Calculated properties

| crystal | space group | functional | magnitude of the RPA total-energy difference relative to the rocksalt (B1) phase [meV atom⁻¹] |
|---|---|---|---|
| LiBr | P63/mmc | derived from the RPA on a second structure type (on r2SCAN's orbitals) | 9 |